{"formula": "γ-Ca2SiO4", "case": "at 300 K", "xc": "r2SCAN meta-GGA", "lattice thermal conductivity κ_L [W m⁻¹ K⁻¹]": 7.4, "lattice thermal conductivity κ_pure of isotopically pure material [W m⁻¹ K⁻¹]": 7.6, "lattice thermal conductivity at a crystallite size of 100 nm [W m⁻¹ K⁻¹]": 5.2, "lattice contribution to the thermal diffusivity [mm²/s]": 3.4, "isochoric heat capacity Cv [MJ/(m³ K)]": 2.17, "anharmonic phonon linewidth as a percentage of phonon frequency (weighted by heat capacity)": 1.5}
{"formula": "LuCu3S3", "sg": "R-3", "xc": "r2SCAN meta-GGA", "m_e* (∥ ab) [m0]": 0.71, "electron mass parallel to the c-axis [m0]": 0.60}
{"formula": "SrIrGe2", "sg": "Cmcm", "xc": "r2SCAN meta-GGA", "plasma energy [eV]": 4.34, "root-mean-square Fermi velocity [×10⁵ m/s]": 6.17, "ρλ [×10⁻¹⁶ Ω m²]": 16.9, "smallest intraband plasma frequency [eV]": 3.21, "largest intraband plasma frequency [eV]": 5.26, "product of resistivity and electron mean free path along the most favourable axis [×10⁻¹⁶ Ω m²]": 11.8}
{"formula": "IrSn2(100)", "sg": "Fm-3m", "case": "terminated by a half-occupied layer of Sn, with Ir beneath", "xc": "r2SCAN meta-GGA", "outward displacement of the outermost Sn atoms relative to the slab centre [Å]": -0.30}